Simulation summary

At the LDA level, GaZr4C2P in P-6m2 shows a cell volume of 124.7 Å³ and a number of formula units Z of 1.

According to r²SCANh, AlOCl in Pmmn has a cell volume (Z = 2) of 91.80 Å³.

According to r²SCAN, Cs2BeSiTe2Se2 in C2 has a cell volume of 586.9 Å³ and a number of atoms in the cell of 16.

According to EAM (force field), Co4WTa in P-3m1 has a cell volume of 155.0 Å³ and a number of atoms in the cell of 12.

According to GGA-PBEsol, Hf4SiGe3 in Pm-3m has a cell volume of 154.1 Å³ and a number of formula units Z of 1.

According to HSE, Mg10Ni3O16 in C2/m has a cell volume (Z = 4) of 1134 Å³.

At the SevenNet-0 (machine-learned potential) level, Sc2InN3 in Immm shows a cell volume of 143.5 Å³ and a number of formula units Z of 2.

At the r²SCAN+U+rVV10 level, VInRbBr6 in P-31c shows a cell volume of 616.1 Å³ and a number of atoms in the cell of 18.